MnPdF5 (P-1) by DFT (r2SCAN) => net magnetic moment μ 0.29 μB per atom
Rh₃InN (Pm-3m, no. 221) by DFT (r2SCAN) (remark: the magnetic order is undecided) => net magnetic moment μ 0.13 μB per atom
Rb₂KAlF₆ (Fm-3m, no. 225) by hybrid DFT (HSE06) => net magnetic moment μ 0.00 μB per atom
ZrSn₂O₆ (Pnnm, no. 58) by DFT (r2SCAN) => net magnetic moment μ 0.00 μB per atom
CaBiO2I (I4mm) by r2SCAN+rVV10 => net magnetic moment μ 0.00 μB per atom
NaLiSiS₃ (Cc, no. 9) by DFT (r2SCAN) => net magnetic moment μ 0.00 μB per atom
InNbF₆ (R-3, no. 148) by r2SCAN+U => net magnetic moment μ 0.00 μB per atom
BaUWO7 (Cmcm) by DFT (r2SCAN) => net magnetic moment μ 0.00 μB per atom